Calculations on rhombohedral Ti2Mo2Al (space group No. 166) with r2SCAN yield a volume of the unit cell (hexagonal axes) of 240.0 Å³ and a number of atoms in the cell of 15.
Calculations on SrLa9Sn2O18 (space group P-3) with HSE06 yield a unit cell volume of 1045 Å³ and a number of formula units Z of 2.
With r2SCAN+U+rVV10, we obtain for monoclinic titanium oxynitrate (space group No. 15) a volume of the unit cell (Z = 4) of 534.0 Å³.
Calculations on rhombohedral YSc2AlN4 (space group No. 160) with r2SCAN yield a unit cell volume (hexagonal axes, Z = 3) of 274.4 Å³ and a volume per atom of 11.43 Å³.
With r2SCAN, we obtain for orthorhombic YPtZn2 (space group No. 51) a unit cell volume of 141.9 Å³ and a number of formula units Z of 2.
Calculations on BSeCl (space group Amm2) with HSE06+D3 yield a unit-cell volume of 158.1 Å³, a number of formula units Z of 2 and a volume per atom of 26.35 Å³.
With r2SCAN, we obtain for hexagonal Sc3MgB8 (space group No. 191) a unit-cell volume (12 atoms) of 119.2 Å³.
With HSE06+D3, we obtain for monoclinic Hf3Zr3S2Se10 (space group No. 8) a cell volume of 912.4 Å³ and a number of formula units Z of 2.